DFT results

Within DFT-r2SCAN, cadmium metagermanate perovskite (space group Pnma) is found to have a density of 7.54 g/cm³, an energy relative to the most stable decomposition products of 82 meV atom⁻¹ and a cohesion energy of 4.26 eV/atom. In experiments on CdGeO3 (diopside type, C2/c), the density is 5.7 g/cm³ (direct density measurement). Sc2Mo2AlC2N (space group P63/mmc) was studied in DFT-PBEsol, where its density equals 5.91 g/cm³ and its N(E$_{F}$) equals 0.37 per eV per atom. Within DFT-r2SCAN, BaAg2GeS4 (space group I222) is found to have a density of 4.80 g/cm³ and a cohesion energy of 3.85 eV/atom. When BaAg2GeS4 (tetragonal, I-42m) is measured, the density is 4.898 g/cm³ (calculated from X-ray cell). Within DFT-r2SCAN, K$_{2}$TeBr$_{2}$F$_{4}$ (space group I4/mmm) is found to have a density of 3.26 g/cm³, an energy relative to the most stable decomposition products of 62 meV atom⁻¹ and a cohesion energy of 3.25 eV/atom. Within DFT-r2SCAN, K$_{2}$Tl$_{2}$SiTe$_{4}$ (space group C2/c) is found to have a density of 4.69 g/cm³, an energy relative to the most stable decomposition products of 24 meV atom⁻¹ and a cohesion energy of 2.82 eV/atom. CoO2 (space group I-42d) was studied in r2SCAN+U, where its density equals 2.64 g/cm³ and its energy relative to the most stable decomposition products equals 382 meV atom⁻¹. Within DFT-r2SCAN, lanthanum(III) oxide (space group R-3c) is found to have a density of 6.14 g/cm³ and a cohesion energy of 6.91 eV/atom. Measurements on La2O3 (P-3m1) find a density of 6.51 g/cm³ (theoretical full density) and a cohesive energy of 7.052 eV per atom (heats of formation). cubic rubidium magnesium trifluoride was studied in DFT-r2SCAN, where its density equals 4.14 g/cm³, its energy relative to the most stable decomposition products equals -17 meV atom⁻¹ and its cohesion energy equals 4.56 eV/atom. Within r2SCAN+rVV10, RhTe$_{4}$ (space group P2$_{1}$/c) is found to have a density of 7.67 g/cm³, a cohesion energy of 3.42 eV/atom and a N(E$_{F}$) of 0.456 per eV per atom. Within DFT-r2SCAN, Ta3WC4 (space group P3m1) is found to have a density of 14.64 g/cm³, an energy relative to the most stable decomposition products of 71 meV atom⁻¹, a cohesion energy of 8.28 eV/atom and a N(E$_{F}$) of 0.33 per eV per atom. Within DFT-r2SCAN, Ca$_{2}$BiI (space group Fd-3m) is found to have a density of 4.80 g/cm³, an energy relative to the most stable decomposition products of 22 meV atom⁻¹ and a cohesion energy of 3.29 eV/atom. Within r2SCAN+rVV10, MgCl$_{2}$·H$_{2}$O (space group Pnma) is found to have a density of 2.10 g/cm³, an energy relative to the most stable decomposition products of -7 meV atom⁻¹ and a cohesion energy of 3.69 eV/atom. BaRh$_{3}$Pb$_{2}$ (space group P6/mmm) was studied in DFT-r2SCAN, where its density equals 10.71 g/cm³, its energy relative to the most stable decomposition products equals 36 meV atom⁻¹, its cohesion energy equals 4.31 eV/atom and its N(E$_{F}$) equals 0.38 per eV per atom. Hf$_{3}$Ir$_{5}$B$_{2}$ (space group P4/mbm) was studied in DFT-r2SCAN, where its density equals 17.51 g/cm³, its energy relative to the most stable decomposition products equals 83 meV atom⁻¹, its cohesion energy equals 7.60 eV/atom and its N(E$_{F}$) equals 0.23 per eV per atom. AlGeSiAs3 (space group R3m) (no spin) was studied in DFT-r2SCAN, where its density equals 4.36 g/cm³, its cohesion energy equals 3.61 eV/atom and its N(E$_{F}$) equals 0.07 per eV per atom. Within r2SCAN+rVV10, LiBi$_{2}$ (space group P4/mmm) is found to have a density of 8.77 g/cm³, a cohesion energy of 2.47 eV/atom and a N(E$_{F}$) of 0.38 per eV per atom. Within DFT-r2SCAN, K$_{2}$Li$_{2}$SiSe$_{4}$ (space group P2/c) is found to have a density of 3.15 g/cm³, an energy relative to the most stable decomposition products of -18 meV atom⁻¹ and a cohesion energy of 3.44 eV/atom. K$_{2}$ZrTeO$_{6}$ (space group Fm-3m) was studied in DFT-r2SCAN, where its density equals 5.04 g/cm³, its energy relative to the most stable decomposition products equals -60 meV atom⁻¹ and its cohesion energy equals 4.94 eV/atom. LiMnF$_{4}$ (space group P2$_{1}$/c) was studied in r2SCAN+rVV10, where its density equals 3.58 g/cm³, its energy relative to the most stable decomposition products equals -19 meV atom⁻¹ and its cohesion energy equals 4.45 eV/atom. Within r2SCAN+D4, (PH$_{3}$)(NH$_{3}$) (space group Cm) is found to have a density of 0.96 g/cm³. Within DFT-r2SCAN, Ta$_{2}$VGeC (space group Cmcm) is found to have a density of 11.98 g/cm³, a cohesion energy of 6.98 eV/atom and a N(E$_{F}$) of 0.507 per eV per atom. YRhP (space group P6$_{3}$/mmc) was studied in DFT-r2SCAN, where its density equals 6.65 g/cm³, its energy relative to the most stable decomposition products equals 37 meV atom⁻¹, its cohesion energy equals 5.69 eV/atom and its N(E$_{F}$) equals 0.56 per eV per atom. Within DFT-r2SCAN, NiAlSi (space group F-43m) is found to have a density of 4.59 g/cm³, an energy relative to the most stable decomposition products of -10 meV atom⁻¹, a cohesion energy of 4.83 eV/atom and a N(E$_{F}$) of 0.33 per eV per atom. zinc blende ZnS (+0.8% biaxial strain in the (001) plane) was studied in DFT-PBEsol, where its density equals 4.199 g/cm³, its average nearest-neighbor distance equals 2.322 angstrom, its shortest Zn–neighbor distance in the first coordination shell equals 2.322 angstrom and its d$_{max}$ from Zn to its first coordination shell equals 2.322 angstrom. In experiments on unstrained ZnS (α, cubic, F-43m), the density is 4.09 g/cm³ (293 K). BaGeSe$_{3}$ (space group Cmc2$_{1}$) was studied in r2SCAN+rVV10, where its density equals 5.15 g/cm³ and its cohesion energy equals 4.07 eV/atom. When BaGeSe3 (orthorhombic) is measured, the density is 4.98 g/cm³ (x-ray). Within DFT-r2SCAN, K2NiF4-type Rb2MgF4 (space group I4/mmm) is found to have a density of 3.95 g/cm³ and an energy relative to the most stable decomposition products of -9 meV atom⁻¹. Within DFT-r2SCAN, Ca$_{5}$La$_{4}$Pd$_{6}$ (space group R3) is found to have a density of 5.71 g/cm³, an energy relative to the most stable decomposition products of 18 meV atom⁻¹, a cohesion energy of 4.04 eV/atom and a N(E$_{F}$) of 0.54 per eV per atom. Within DFT-r2SCAN, NbNi3 (space group Pmmn) is found to have a density of 9.28 g/cm³, an energy relative to the most stable decomposition products of -79 meV atom⁻¹, a cohesion energy of 5.38 eV/atom and a N(E$_{F}$) of 0.63 per eV per atom. quadruple perovskite NaMn$_{7}$O$_{12}$ (space group Im-3) was studied in DFT-r2SCAN, where its density equals 5.13 g/cm³, its energy relative to the most stable decomposition products equals 0 meV atom⁻¹, its cohesion energy equals 4.96 eV/atom and its N(E$_{F}$) equals 0.20 per eV per atom. Within r2SCAN+rVV10, Cu3Te2Se (space group Pmm2) is found to have a density of 6.81 g/cm³, an energy relative to the most stable decomposition products of 24 meV atom⁻¹, a cohesion energy of 3.44 eV/atom and a N(E$_{F}$) of 0.37 per eV per atom. GaCH3Cl2 (space group C2/m) was studied in r2SCAN+D4, where its density equals 2.23 g/cm³. SrSn3 (space group Pm-3m) was studied in DFT-r2SCAN, where its density equals 6.49 g/cm³, its cohesion energy equals 3.26 eV/atom and its N(E$_{F}$) equals 0.245 per eV per atom.